First-principles data

crystal, symmetry, method, volume of the conventional unit cell [Å³], number of formula units Z
monoclinic GaInSbAs, Pm, LDA, 332.8, 3
cubic perovskite NbSrO3, -, SevenNet-0 (machine-learned potential), 68.35, 1